Computed values

When LaMgSi2 (space group Cmmm, #65) is calculated with r2SCAN meta-GGA, the magnetization M is 0.00 μB/atom.

We ran r2SCAN meta-GGA on LiHoO2 (space group R-3m, #166) (remark: 4f moments left out) and found that its magnetization M is 0.00 μB/atom.

When CuI (space group P3m1, #156) is calculated with HSE06+D3, the magnetization M is 0.00 μB/atom.

When Na17CaDy7Cl40 (space group P1, #1) is calculated with r2SCAN+rVV10 (remark: 4f moments left out), the magnetization M is 0.00 μB/atom.

When TiCl2 (space group Fm-3m, #225) is calculated with DFT-LDA, the magnetization M is 0.67 μB/atom.

When Au2CrO4 (space group I41/a, #88) is calculated with GGA-PBE, the magnetization M is 0.00 μB/atom.

When LiSrTa2O6(OH) (space group Ama2, #40) is calculated with r2SCAN meta-GGA, the magnetization M is 0.00 μB/atom.

When rhombohedral TmOF is calculated with r2SCAN meta-GGA (remark: 4f moments left out), the magnetization M is 0.00 μB/atom.

When LuReB4 (space group Cmmm, #65) is calculated with r2SCAN meta-GGA, the magnetization M is 0.00 μB/atom.

We ran r2SCAN meta-GGA on Mn2Cu4GaAl (space group R-3m, #166) and found that its magnetization M is 0.96 μB/atom.

When Ni3Sb2S2 (space group C2/m, #12) is calculated with r2SCAN meta-GGA, the magnetization M is 0.00 μB/atom.

When SrPb2F6 (space group P-62m, #189) is calculated with HSE06 hybrid DFT, the magnetization M is 0.00 μB/atom.

We ran r2SCAN+rVV10 on In2SnTe4 (space group I422) and found that its magnetization M is 0.00 μB/atom.

We ran r2SCAN meta-GGA on Na3YBi2 (space group P-3m1) and found that its magnetization M is 0.00 μB/atom.

We ran r2SCAN+rVV10 on ScIn2Cl4F (space group P4/mmm, #123) and found that its magnetization M is 0.00 μB/atom.

We ran r2SCAN meta-GGA on PtSnS (space group Pmn21, #31) and found that its magnetization M is 0.00 μB/atom.

When Sc3MnC4 (space group Immm) is calculated with r2SCAN meta-GGA, the magnetization M is 0.00 μB/atom.

When Y2GeBr2 (space group R-3m) is calculated with r2SCAN+D4, the magnetization M is 0.00 μB/atom.

We ran r2SCAN meta-GGA on Li2PdSb (space group F-43m, #216) and found that its magnetization M is 0.00 μB/atom.

When Rb2TlSbI6 (space group I4/m, #87) is calculated with r2SCAN+rVV10, the magnetization M is 0.00 μB/atom.

When Ru3Sn (space group Pm-3n) is calculated with r2SCAN meta-GGA, the magnetization M is 0.94 μB/atom.

We ran PBE+D3 on BiSBr (space group Pnma) and found that its magnetization M is 0.00 μB/atom.

When BaTiN2 (space group I-42d, #122) is calculated with r2SCAN meta-GGA, the magnetization M is 0.00 μB/atom.

When Nd2Zn4Sb2As3 (space group R-3m, #166) is calculated with r2SCAN meta-GGA (remark: 4f moments left out), the magnetization M is 0.00 μB/atom.

When Cs2CaLaBr6 (space group R3m, #160) is calculated with r2SCAN meta-GGA, the magnetization M is 0.00 μB/atom.

We ran GGA-PBE on FeSi4P4 (space group P1, #1) and found that its magnetization M is 0.00 μB/atom.

We ran r2SCAN meta-GGA on Cu2BeGeSe4 (space group I-42m) and found that its magnetization M is 0.00 μB/atom.

When K2NaCuF6 (space group Fm-3m, #225) is calculated with r2SCAN meta-GGA, the magnetization M is 0.00 μB/atom.

We ran r2SCAN meta-GGA on CoTcO4 (space group I41md) and found that its magnetization M is 0.00 μB/atom.

When RbKZrF6 (space group R3, #146) is calculated with r2SCAN meta-GGA, the magnetization M is 0.00 μB/atom.

When Ba2NiAsO6 (space group R-3m, #166) is calculated with r2SCAN+U, the magnetization M is 0.00 μB/atom.

When ScTi2BeC4 (space group Immm, #71) is calculated with r2SCAN meta-GGA, the magnetization M is 0.00 μB/atom.